First-principles data

gamma-NaFeO2 by r²SCAN+U → computed logarithmic volume derivative of the minimum direct bandgap 0.18 eV, d ln M/d ln V 0.06, bulk modulus B 64.6 GPa
ZnGa2Te2S2 (space group P1) by r²SCAN+rVV10 → computed logarithmic volume derivative of the minimum direct bandgap -3.96 eV, bulk modulus B 43.6 GPa
Y2MnPdO6 (space group P2_1/c) by r²SCAN+U → computed logarithmic volume derivative of the minimum direct bandgap 0.28 eV, d ln M/d ln V 0.20, bulk modulus B 185 GPa
NaBa4B3N6 (space group Im-3m) by r²SCAN → computed logarithmic volume derivative of the minimum direct bandgap 0.97 eV, bulk modulus B 67.8 GPa